Calculated properties

| formula | space group | theory | maximum ρλ over the transport axes [×10⁻¹⁶ Ω m²] |
|---|---|---|---|
| Sr2CaPdPt8 | R-3m | r²SCAN | 29.8 |
| Zr3C2N | I4/mmm, no. 139 | r²SCAN | 15.2 |
| Zn6As5 | R-3c, no. 167 | r²SCAN | 31.0 |
| Mg4Zn2In | R-3m | r²SCAN | 11.6 |